{"compound": "Y2O3", "system": "Y migration by the vacancy mechanism, bixbyite, charge -3", "method": "RPA+ on r²SCAN's orbitals", "remark": "not checked against measurements", "Em (shortest jump, 3.52 Å) [eV]": 3.12}
{"compound": "GaP (gallium(III) phosphide)", "system": "As–vacancy pair moving on the P sublattice, charge state +1", "method": "r2SCAN", "3D migration energy barrier Em [eV]": 2.89, "highest saddle-point energy for solute jumps [eV]": 2.48}
{"compound": "Si (silicon)", "system": "interstitial Hf (Hf_i) diffusion, charge state +1, unpaired electrons: 3", "method": "RPA+ on r²SCAN's orbitals", "remark": "If the spin changes on the way, to 1 unpaired electrons, the barrier in r2SCAN could be as low as 2.18 eV; If the spin changes on the way, to 1 unpaired electrons, the barrier in HSE06 could be as low as 2.21 eV", "energy barrier for migration in three dimensions [eV]": 2.56}
{"compound": "fluorite-type calcium fluoride", "system": "interstitial N (N_i) diffusion, charge state -1, unpaired electrons: 2", "method": "RPA+ on r²SCAN's orbitals", "remark": "this method missed its lab check", "energy barrier for migration in three dimensions [eV]": 0.65}
{"compound": "ZnO (zinc(II) oxide)", "system": "interstitial vanadium diffusion, charge state +2, unpaired electrons: 3", "method": "r2SCAN", "remark": "In r2SCAN a form with the displaced host atom further from the guest, or the host further rearranged, lies up to 0.2 eV below the lowest compact form; At the lowest form or the saddle a carrier is only weakly bound, and spreads over much of the supercell; this method missed its lab check", "barrier height for (0 0 1) in-plane migration [eV]": 1.04}
{"compound": "ZnSe (zinc(II) selenide)", "system": "interstitial Br (Br_i) diffusion, charge state +1", "method": "RPA+ on r²SCAN's orbitals", "remark": "this method missed its lab check", "energy barrier for migration in three dimensions [eV]": 0.67}
{"compound": "bixbyite indium(III) oxide", "space_group": "Ia-3", "system": "interstitial Co (Co_i) diffusion, charge state +3", "method": "HSE06", "remark": "At the highest saddle the closed shell isn't the lowest electronic state; If the spin changes on the way, to 2 unpaired electrons, the barrier in r2SCAN in the smaller cell could be as low as 1.27 eV; If the spin changes on the way, to 4 unpaired electrons, the barrier in r2SCAN could be as low as 1.04 eV; If the spin changes on the way, to 4 unpaired electrons, the barrier in HSE06 could be as low as 0.83 eV", "3D migration energy barrier Em [eV]": 1.81}
{"compound": "bulk 2H-tungsten disulphide", "system": "interstitial N (N_i) diffusion, charge state -1", "method": "HSE06", "remark": "this method missed its lab check", "barrier height for (0 0 1) in-plane migration [eV]": 2.77}
{"compound": "β-silicon nitride", "system": "interstitial Al (Al_i) diffusion, charge state +1", "method": "r2SCAN", "remark": "this method missed its lab check", "ΔEm ([0 0 1] direction) [eV]": 0.58}
{"compound": "orthorhombic disilicon dinitride oxide", "system": "interstitial P (P_i) diffusion, charge state +1", "method": "r2SCAN", "remark": "this method missed its lab check", "ΔEm ([0 0 1] direction) [eV]": 0.94}
{"compound": "bixbyite scandia", "space_group": "Ia-3", "system": "interstitial Mn (Mn_i) diffusion, charge state +2, unpaired electrons: 5", "method": "HSE06", "3D migration energy barrier Em [eV]": 1.12}
{"compound": "LaV3O9", "space_group": "P21/m", "system": "La migration by the interstitial mechanism, charge: 3, path: the easiest", "method": "r²SCAN on a learned potential's paths", "migration energy ΔEm [eV]": 2.17}